First-principles data

[r²SCAN+rVV10] CuIn₄ intermetallic in P4/mmm: conventional cell volume = 116.4 Å³, number of atoms in the cell = 5, volume per atom = 23.28 Å³
[DFT-r2SCAN] LiNi₂Ga₃ intermetallic in P4/mmm: unit-cell volume = 74.76 Å³, number of atoms in the cell = 6, volume per atom = 12.46 Å³
[DFT-PBEsol] CaBi₂TiO₆ (calcium bismuth titanium oxide) in P6̄m2: conventional cell volume = 148.5 Å³, number of atoms in the cell = 10
[PET-OMat-S (machine-learned potential)] CoRu₂Fe intermetallic in P4/mmm: conventional cell volume = 48.64 Å³, number of formula units Z = 1
[PET-OMat-S (machine-learned potential)] EuIrSn2 in Cmcm: volume of the unit cell (Z = 4) = 376.6 Å³
[r²SCAN+U] Na₃Li₂Cu₃Ti₄O₁₂ in C2/m: cell volume V = 517.9 Å³, number of formula units Z = 2
[revPBE] V5Ge3 in I4/mcm: unit cell volume (32 atoms) = 451.2 Å³
[rVV10] Mn₂NiO₈ (manganese nickel oxide) in P3̄: cell volume = 144.7 Å³, number of atoms in the cell = 11, volume per atom = 13.15 Å³
[DFT-r2SCAN] Ir₂CoAl₄ intermetallic in R3̄m: cell volume (hexagonal axes, Z = 3) = 299.5 Å³
[PET-OMAD-S (machine-learned potential)] In₃GaN₄ (indium gallium nitride) in Cm: conventional cell volume = 231.0 Å³, number of formula units Z = 2
[DFT-PBE] Sr₈Rh₂Co₃ intermetallic in P4mm: unit cell volume = 401.7 Å³, number of formula units Z = 1
[PET-OMat-S (machine-learned potential)] CsRb₂MgI₅ (cesium rubidium magnesium iodide) in Immm: cell volume V (18 atoms) = 873.9 Å³, volume per atom = 48.55 Å³
[PET-OMAD-S (machine-learned potential)] TiRuRhAl in F-43m: unit cell volume (16 atoms) = 217.9 Å³
[DFT-r2SCAN] ZnGaAl₁₄ intermetallic in Amm2: cell volume V (Z = 2) = 509.8 Å³
[rev-vdW-DF2] Ge3SiC6 in R3m: volume of the conventional unit cell (hexagonal axes) = 326.5 Å³, number of atoms in the cell = 30, volume per atom = 10.88 Å³
[DFT (LDA)] MoSi2-type Hf₂Cu in I4/mmm: volume of the conventional unit cell (Z = 2) = 104.8 Å³, volume per atom = 17.46 Å³